LaCoGe₃ (I4mm, tetragonal)
functional: DFT (PBEsol)
volume of the conventional unit cell (10 atoms): 181.1 Å³

C₂₈H₂₀N₂O₂S₂ (P2₁/c, monoclinic)
functional: rVV10
unit cell volume: 1062 Å³
number of formula units Z: 2

TaNb₇N₈ (Pmm2, orthorhombic)
functional: CHGNet 0.3.0 (machine-learned potential)
unit cell volume: 173.6 Å³
number of atoms in the cell: 16

rosiaite (lead metaantimonate)
functional: vdW-DF-cx
conventional cell volume: 137.0 Å³
number of formula units Z: 1

YRh₂B₂C (I4/mmm, tetragonal)
functional: DFT (r2SCAN)
unit cell volume: 146.9 Å³
number of atoms in the cell: 12
volume per atom: 12.24 Å³

InSbF6 (C2/m)
functional: SevenNet-l3i5+D3(BJ) (machine-learned potential)
unit-cell volume (16 atoms): 287.0 Å³
volume per atom: 17.94 Å³

MgSeO₄ (magnesium selenate) (I-4, tetragonal)
functional: DFT (PBEsol)
conventional cell volume: 225.1 Å³
number of formula units Z: 2

ZrPtZn₅ (P4/mmm, tetragonal)
functional: DFT (r2SCAN)
unit cell volume: 116.5 Å³
number of atoms in the cell: 7

AuCu₃ (Pmmm, orthorhombic)
functional: PET-OMat-S (machine-learned potential)
volume of the conventional unit cell (4 atoms): 53.67 Å³

Hf2Os2Ir4B (Imm2)
functional: DFT (r2SCAN)
volume of the unit cell (18 atoms): 260.5 Å³

Ba2CaAg2CuF14 (C2/c)
functional: DFT (r2SCAN)
unit-cell volume: 1125 Å³
number of formula units Z: 4

Mg₂NbAg₃ (P4/mmm, tetragonal)
functional: DFT (PBEsol)
cell volume V (Z = 1): 103.7 Å³

TiZrCN (P4mm)
functional: OFR2
cell volume: 89.72 Å³
number of atoms in the cell: 8
volume per atom: 11.22 Å³

Ca₃Hf₃Cd₂C₂ (P-4m2, tetragonal)
functional: DFT (PBEsol)
unit-cell volume: 206.3 Å³
number of formula units Z: 1

Nb₂In (P2₁/m, monoclinic)
functional: DFT (r2SCAN)
unit cell volume: 114.4 Å³
number of atoms in the cell: 6

AgSbSe (Pnma, orthorhombic)
functional: PET-OMAD-S+D3(BJ) (machine-learned potential)
unit cell volume: 325.8 Å³
number of atoms in the cell: 12

BaCuInSn₂ (Imm2, orthorhombic)
functional: hybrid DFT (HSE06)
unit cell volume (Z = 2): 268.4 Å³

TaTeSe (P63mc)
functional: r²SCAN+D4
unit cell volume: 151.6 Å³
number of formula units Z: 2

Y₅Ga₂O₂ (Imma, orthorhombic)
functional: DFT (r2SCAN)
volume of the conventional unit cell (Z = 4): 794.9 Å³
volume per atom: 22.08 Å³

SrPtIn₄ (Cmcm, orthorhombic)
functional: DFT (r2SCAN)
volume of the unit cell: 590.9 Å³
number of formula units Z: 4
volume per atom: 24.62 Å³

cinnabar-type CdTe (P3221)
functional: DFT (PBE)
cell volume: 193.6 Å³
number of formula units Z: 3
volume per atom: 32.27 Å³

TlSbS₄ (P4/nbm, tetragonal)
functional: rev-vdW-DF2
unit-cell volume (Z = 2): 283.9 Å³

half-Heusler MgAuSn
functional: DFT (r2SCAN)
conventional cell volume (12 atoms): 267.0 Å³

BaScAs (P4/nmm, tetragonal)
functional: DFT (PBEsol)
unit cell volume (6 atoms): 190.7 Å³